{"compound": "tetragonal Br1 Cl5 Rb2 Si1", "space_group": "I4mm", "method": "r2SCAN+rVV10", "energy separation ΔE to the next valence band [eV]": 0.00}
{"compound": "monoclinic Br5 Cu1 Rb1 Y1", "space_group": "C2/c", "method": "r2SCAN+rVV10", "energy separation ΔE to the next valence band [eV]": 0.00}
{"compound": "trigonal Ca2 N2 Sr1", "space_group": "P-3m1", "method": "DFT (r2SCAN)", "energy separation ΔE to the next valence band [eV]": 0.25}
{"compound": "Na3Sc3HfO8", "space_group": "R-3m", "method": "DFT (r2SCAN)", "energy separation ΔE to the next valence band [eV]": 0.00}
{"compound": "tetragonal Mg2 P4 Si1 Sn1", "space_group": "I-4", "method": "DFT (r2SCAN)", "energy separation ΔE to the next valence band [eV]": 0.02}
{"compound": "orthorhombic Ni2 O5 Sr3", "space_group": "Immm", "method": "r2SCAN+U", "energy separation ΔE to the next valence band [eV]": 0.01}
{"compound": "monoclinic Bi1 Sc2 Te6 Tl3", "space_group": "C2/m", "method": "r2SCAN+rVV10", "energy separation ΔE to the next valence band [eV]": 1.16}
{"compound": "triclinic C22H42Si2", "space_group": "P-1", "method": "r2SCAN+rVV10", "energy separation ΔE to the next valence band [eV]": 0.07}
{"compound": "monoclinic Dy1 P5", "space_group": "P2_1/m", "method": "DFT (r2SCAN)", "energy separation ΔE to the next valence band [eV]": 0.19}
{"compound": "orthorhombic Ba1 La4 O8 Sr1", "space_group": "Pmc2_1", "method": "DFT (r2SCAN)", "energy separation ΔE to the next valence band [eV]": 0.00}
{"compound": "SrBiO(BO3)", "space_group": "P21/c", "method": "DFT (r2SCAN)", "energy separation ΔE to the next valence band [eV]": 0.00}
{"compound": "CsErP4O12", "space_group": "P21/c", "method": "DFT (r2SCAN)", "energy separation ΔE to the next valence band [eV]": 0.00}